Calculated properties

Task: estimate the PBEsol result for FrCsTiCl$_6$ [F$\bar{4}$3m, no. 216] (remark: doubtful: two programs disagree under PBEsol).
Answer: cell volume V (Z = 4) 1082 Å³

Q: What does r2SCAN give for GdRh2 [Fd-3m]?
A: The cell volume V is 425.8 Å³ and the number of atoms in the cell is 24.

Task: estimate the PET-MAD-S 1.6 (machine-learned potential) result for Li$_3$Pb [Fm$\bar{3}$m, no. 225].
Answer: cell volume V (16 atoms) 295.1 Å³ and volume per atom 18.44 Å³

Task: estimate the PET-OMAD-S (machine-learned potential) result for Ga$_2$InAs$_2$Sb [I$\bar{4}$m2, no. 119].
Answer: cell volume V 317.4 Å³, number of atoms in the cell 12 and volume per atom 26.45 Å³

Q: What does r2SCAN give for MgWB$_4$ [P6/mmm, no. 191]?
A: The cell volume V (Z = 1) is 54.24 Å³.

Task: estimate the PET-OMAD-S (machine-learned potential) result for CoPdSbAs [Pmm2, no. 25].
Answer: cell volume V 134.0 Å³, number of atoms in the cell 8 and volume per atom 16.75 Å³

Task: estimate the r2SCAN result for CsAu$_2$Sn$_2$ [C2/m, no. 12].
Answer: cell volume V (10 atoms) 328.4 Å³

Q: What does r2SCAN give for Zn$_2$Si$_2$Bi$_3$Sb [C2, no. 5]?
A: The cell volume V (16 atoms) is 476.2 Å³.